DFT results

Co(VO)$_2$(PO$_4$)$_2$·4H$_2$O (P-1) by r²SCAN+U -> RMS atomic displacement (Co, a axis, 298 K) 0.119 Å, root-mean-square displacement of cobalt atoms along b at 298 K 0.118 Å, u$_{rms}$ of Co along c at 298 K 0.098 Å, RMS atomic displacement (V, a axis, 298 K) 0.069 Å, root-mean-square displacement of vanadium atoms along b at 298 K 0.070 Å, u$_{rms}$ of V along c at 298 K 0.078 Å
B19 TiAu (Pmma) by r2SCAN -> RMS atomic displacement (Ti, a axis, 298 K) 0.080 Å, root-mean-square displacement of titanium atoms along b at 298 K 0.084 Å, u$_{rms}$ of Ti along c at 298 K 0.076 Å, RMS atomic displacement (Au, a axis, 298 K) 0.074 Å, root-mean-square displacement of gold atoms along b at 298 K 0.082 Å, u$_{rms}$ of Au along c at 298 K 0.076 Å
AgInW$_2$O$_8$ (C2/c) by r2SCAN -> RMS atomic displacement (W, a axis, 298 K) 0.076 Å, root-mean-square displacement of tungsten atoms along b at 298 K 0.078 Å, u$_{rms}$ of W along c at 298 K 0.061 Å, RMS atomic displacement (O, a axis, 298 K) 0.091 Å, root-mean-square displacement of oxygen atoms along b at 298 K 0.098 Å, u$_{rms}$ of O along c at 298 K 0.087 Å
PtTe (R-3m) by r²SCAN+rVV10 -> u$_{rms}$ of Pt along c at 298 K 0.097 Å, rms thermal displacement of Pt atoms normal to the c axis at 298 K 0.095 Å, u$_{rms}$ of Te along c at 298 K 0.101 Å, rms thermal displacement of Te atoms normal to the c axis at 298 K 0.099 Å
CaYAgSe$_3$ (P2$_1$/m) by r2SCAN -> RMS atomic displacement (Y, a axis, 298 K) 0.095 Å, root-mean-square displacement of yttrium atoms along b at 298 K 0.085 Å, u$_{rms}$ of Y along c at 298 K 0.101 Å, RMS atomic displacement (Se, a axis, 298 K) 0.103 Å, root-mean-square displacement of selenium atoms along b at 298 K 0.097 Å, u$_{rms}$ of Se along c at 298 K 0.102 Å
melilite-type Sr$_2$MnSi$_2$O$_7$ by r²SCAN+U -> u$_{rms}$ of Sr along c at 298 K 0.090 Å, rms thermal displacement of Sr atoms normal to the c axis at 298 K 0.096 Å, u$_{rms}$ of Mn along c at 298 K 0.100 Å, rms thermal displacement of Mn atoms normal to the c axis at 298 K 0.082 Å, u$_{rms}$ of Si along c at 298 K 0.072 Å, rms thermal displacement of Si atoms normal to the c axis at 298 K 0.079 Å
YCoF$_5$ (C2/c) by r²SCAN+U -> RMS atomic displacement (F, a axis, 298 K) 0.136 Å, root-mean-square displacement of fluorine atoms along b at 298 K 0.131 Å, u$_{rms}$ of F along c at 298 K 0.140 Å
AgZnNiF6 (C2/c) by r²SCAN+U -> RMS atomic displacement (Ag, a axis, 298 K) 0.087 Å, root-mean-square displacement of silver atoms along b at 298 K 0.096 Å, u$_{rms}$ of Ag along c at 298 K 0.085 Å, RMS atomic displacement (Zn, a axis, 298 K) 0.090 Å, root-mean-square displacement of zinc atoms along b at 298 K 0.091 Å, u$_{rms}$ of Zn along c at 298 K 0.112 Å
Sr2Zn2Sb2O (P63/mmc) by r2SCAN -> u$_{rms}$ of O along c at 298 K 0.088 Å, rms thermal displacement of O atoms normal to the c axis at 298 K 0.113 Å
ordered Mg$_{0.5}$Zn$_{0.5}$S (Pmc2$_1$) by r2SCAN -> RMS atomic displacement (Mg, a axis, 298 K) 0.107 Å, root-mean-square displacement of magnesium atoms along b at 298 K 0.107 Å, u$_{rms}$ of Mg along c at 298 K 0.112 Å, RMS atomic displacement (Zn, a axis, 298 K) 0.109 Å, root-mean-square displacement of zinc atoms along b at 298 K 0.107 Å, u$_{rms}$ of Zn along c at 298 K 0.109 Å
CaGa$_2$S$_4$ (Cccm) by r2SCAN -> RMS atomic displacement (S, a axis, 298 K) 0.093 Å, root-mean-square displacement of sulfur atoms along b at 298 K 0.104 Å, u$_{rms}$ of S along c at 298 K 0.101 Å
Li(O2)4 (R-3m) by r²SCAN+rVV10 -> u$_{rms}$ of Li along c at 298 K 0.128 Å, rms thermal displacement of Li atoms normal to the c axis at 298 K 0.169 Å, u$_{rms}$ of O along c at 298 K 0.136 Å, rms thermal displacement of O atoms normal to the c axis at 298 K 0.179 Å